DFT (r2SCAN) run on Nb3Co2Al3 (P-62m, #189) finished: unit cell volume (8 atoms) = 123.0 Å³, volume per atom = 15.38 Å³
PET-MAD-S 1.6 (machine-learned potential) run on InAl2 (P-3m1, #164) finished: unit cell volume (Z = 1) = 57.49 Å³
DFT (LDA) run on WPd3 (P6_3/mmc, #194) finished: unit cell volume = 114.2 Å³, number of atoms in the cell = 8
DFT (PBEsol) run on Co3C (R-3c, #167) finished: unit cell volume (hexagonal axes) = 221.8 Å³, number of atoms in the cell = 24
r2SCAN+rVV10 run on BaSn3O4 (P-62c, #190) finished: unit cell volume = 303.7 Å³, number of atoms in the cell = 16
SCAN run on LiAgS (Cmme) finished: unit cell volume (12 atoms) = 226.9 Å³
DFT (PBE) run on Au3NbS2Te2 (Cmm2, #35) finished: unit cell volume = 427.6 Å³, number of formula units Z = 2
PET-OMAD-S (machine-learned potential) run on Y3Rh2Pt (P4/mmm, #123) finished: unit cell volume = 118.2 Å³, number of atoms in the cell = 6
MACE-MPA-0 (machine-learned potential) run on LaRuMnSi2 (I-4m2) finished: unit cell volume = 176.8 Å³, number of formula units Z = 2
DFT (r2SCAN) run on V4ZnAlC2 (P-6m2, #187) finished: unit cell volume = 94.78 Å³, number of atoms in the cell = 8
PET-OMat-S (machine-learned potential) run on Na4InRh3Se8 (R-3m, #166) finished: unit cell volume (hexagonal axes, 48 atoms) = 1055 Å³
DFT (PBEsol) run on Cd3HgS4 (P-4m2) finished: unit cell volume = 199.8 Å³, number of atoms in the cell = 8
DFT (r2SCAN) run on Hf3PN (Cmcm, #63) finished: unit cell volume = 307.0 Å³, number of formula units Z = 4
r2SCAN+D3(BJ) run on Cs2KAlCl6 (Fm-3m, #225) finished: unit cell volume (40 atoms) = 1179 Å³
hybrid DFT (HSE06) run on CdSb2O6 (P4_2/mnm, #136) finished: unit cell volume = 219.6 Å³, number of atoms in the cell = 18
rev-vdW-DF2 run on Sc2O2S (P63/mmc) finished: unit cell volume (Z = 2) = 134.7 Å³